DFT results

KGaMo2O8 [No. 15] was studied in r2SCAN, where its energy above hull (E_hull) equals 0.0 meV per atom, its cohesive energy per atom equals 5.31 eV/atom and its density equals 3.64 g/cm^3.

Ti2Pt2SnGe [No. 6] was studied in r2SCAN, where its energy above hull (E_hull) equals 16 meV per atom, its cohesive energy per atom equals 5.58 eV/atom, its density equals 10.05 g/cm^3 and its SOC-corrected formation energy equals -0.936 eV/atom.

Ag5BiF8 [I-4m2] was studied in r2SCAN, where its energy above hull (E_hull) equals 7 meV per atom, its cohesive energy per atom equals 3.26 eV/atom, its density equals 7.21 g/cm^3 and its SOC-corrected formation energy equals -1.524 eV/atom.

Within r2SCAN, cesium metaphosphate (CsPO3) [No. 62] is found to have an energy above hull (E_hull) of 13 meV per atom, a cohesive energy per atom of 4.96 eV/atom and a density of 3.55 g/cm^3.

Within r2SCAN+rVV10, Rb2NaNbTe4 [No. 121] is found to have an energy above hull (E_hull) of 35 meV per atom, a cohesive energy per atom of 3.35 eV/atom, a density of 4.41 g/cm^3 and a SOC-corrected formation energy of -0.900 eV/atom.

K2Fe2O(BO3)2 [No. 150] was studied in r2SCAN+U, where its energy above hull (E_hull) equals 18 meV per atom and its density equals 2.82 g/cm^3.

LiTl3Zr2Se6 [C2/m] was studied in r2SCAN+rVV10, where its energy above hull (E_hull) equals 2 meV per atom, its cohesive energy per atom equals 4.24 eV/atom, its density equals 6.88 g/cm^3 and its SOC-corrected formation energy equals -1.136 eV/atom.

Within r2SCAN+U, RbK2UCl6 [No. 146] is found to have an energy above hull (E_hull) of 38 meV per atom and a density of 2.85 g/cm^3.